{"formula": "tetragonal BaInGeF", "sg": "P4/nmm, no. 129", "case": "p-type conduction", "xc": "r²SCAN + spin-orbit coupling", "remark": "The undoped crystal's own electrons and holes change the coefficient by 10 μV/K or more up to 10²⁰ per cm³ at 300 K, up to 10²¹ at 600 K and up to 10²¹ at 900 K, and the second set's often at heavier doping and lower temperature too. Those values, of which some even have their sign reversed, hang on the overlap, and on giving electrons and holes the same relaxation time. r2SCAN can close a real gap. HSE06 gives these bands no gap", "Seebeck coefficient S at T = 300 K and doping concentration 1e+20 cm⁻³ [μV/K]": 2, "Seebeck coefficient S at T = 300 K and doping concentration 1e+21 cm⁻³ [μV/K]": 20}
{"formula": "C15 Au2Bi", "case": "p-type conduction", "xc": "r²SCAN + spin-orbit coupling", "remark": "The undoped crystal's own electrons and holes change the coefficient by 10 μV/K or more up to 10²¹ per cm³ at 300 K, up to 10²¹ at 600 K and up to 10²¹ at 900 K, and the second set's often at heavier doping and lower temperature too. Those values, of which some even have their sign reversed, hang on the overlap, and on giving electrons and holes the same relaxation time. r2SCAN can close a real gap", "Seebeck coefficient S at T = 300 K and doping concentration 1e+18 cm⁻³ [μV/K]": 0, "Seebeck coefficient S at T = 300 K and doping concentration 1e+19 cm⁻³ [μV/K]": 0, "Seebeck coefficient S at T = 300 K and doping concentration 1e+20 cm⁻³ [μV/K]": 0, "Seebeck coefficient S at T = 300 K and doping concentration 1e+21 cm⁻³ [μV/K]": 1}
{"formula": "c-Zr3N4", "sg": "I-43d", "case": "holes", "xc": "r²SCAN + spin-orbit coupling", "remark": "The undoped crystal's own electrons and holes change the coefficient by 10 μV/K or more up to 10¹⁸ per cm³ at 900 K, and the second set's often at heavier doping and lower temperature too. Those values hang on the gap, and on giving electrons and holes the same relaxation time. r2SCAN usually makes a gap too narrow. HSE06 gives these bands a gap of 1.53 eV", "Seebeck coefficient S at T = 300 K and doping concentration 1e+18 cm⁻³ [μV/K]": 531, "Seebeck coefficient S at T = 300 K and doping concentration 1e+19 cm⁻³ [μV/K]": 336, "Seebeck coefficient S at T = 300 K and doping concentration 1e+20 cm⁻³ [μV/K]": 163, "Seebeck coefficient S at T = 300 K and doping concentration 1e+21 cm⁻³ [μV/K]": 53}
{"formula": "CuSnSbSe3", "sg": "P21/m", "case": "holes", "xc": "r²SCAN + spin-orbit coupling", "remark": "The undoped crystal's own electrons and holes change the coefficient by 10 μV/K or more up to 10¹⁹ per cm³ at 600 K and up to 10²⁰ at 900 K, and the second set's often at heavier doping and lower temperature too. Those values, of which some even have their sign reversed, hang on the gap, and on giving electrons and holes the same relaxation time. r2SCAN usually makes a gap too narrow. HSE06 gives these bands a gap of 0.66 eV", "Seebeck coefficient S at T = 300 K and doping concentration 1e+18 cm⁻³ [μV/K]": 512, "Seebeck coefficient S at T = 300 K and doping concentration 1e+19 cm⁻³ [μV/K]": 316, "Seebeck coefficient S at T = 300 K and doping concentration 1e+20 cm⁻³ [μV/K]": 134, "Seebeck coefficient S at T = 300 K and doping concentration 1e+21 cm⁻³ [μV/K]": 35}